First-principles data

PBEsol+DMFT run on BiInTi6 (space group P-6m2, hexagonal) finished: electronic specific-heat coefficient γ = 33.056 mJ/(mol K²)
PBEsol+DMFT run on Ga3Ru2Sr (space group P6/mmm, hexagonal) finished: electronic specific-heat coefficient γ = 11.856 mJ/(mol K²)
r2SCAN run on Al2AuSc3 (space group P4/mmm, tetragonal) finished: energy above the hull (EAH) = 37 meV atom⁻¹, crystal binding energy relative to isolated atoms = 4.37 eV/atom, electronic DOS g(EF) = 0.56 per eV per atom, unrenormalized Sommerfeld coefficient γ0 = 7.92 mJ/(mol K²), D_calc = 5.52 g cm⁻³, heat of formation with spin-orbit effects included = -0.600 eV/atom
r2SCAN run on terlinguaite (Hg2OCl) finished: Cv (T = 50 K) = 43.2 J/(mol K), Cv (T = 100 K) = 66.0 J/(mol K), Cv (T = 200 K) = 84.4 J/(mol K), Cv (T = 298 K) = 91.2 J/(mol K), Cv (T = 600 K) = 97.2 J/(mol K), Cv (T = 1000 K) = 98.8 J/(mol K)
PBEsol+DMFT run on AlInZrNb (space group P4mm, tetragonal) finished: electronic specific-heat coefficient γ = 4.988 mJ/(mol K²)
r2SCAN run on Zn3CaSr (space group Cmcm, orthorhombic) finished: energy above the hull (EAH) = 25 meV atom⁻¹, crystal binding energy relative to isolated atoms = 1.90 eV/atom, electronic DOS g(EF) = 0.73 per eV per atom, unrenormalized Sommerfeld coefficient γ0 = 8.60 mJ/(mol K²), D_calc = 4.22 g cm⁻³
r2SCAN run on FeLaN2 (space group P3121, trigonal) finished: vibrational entropy at 50 K = 6.8 J/(mol K), vibrational entropy at 100 K = 24.4 J/(mol K), vibrational entropy at 200 K = 60.4 J/(mol K), vibrational entropy at 298 K = 90.0 J/(mol K), vibrational entropy at 600 K = 151.6 J/(mol K), vibrational entropy at 1000 K = 200.8 J/(mol K)
r²SCAN+rVV10 run on an amorphous solid of 12.5% H, 87.5% Si by atoms, at 2.4 g/cm³ (remark: a learned potential made the glass) finished: vibrational entropy at 300 K = 2.26 k_B per atom, zero-point vibrational energy (ZPVE) = 78.1 meV atom⁻¹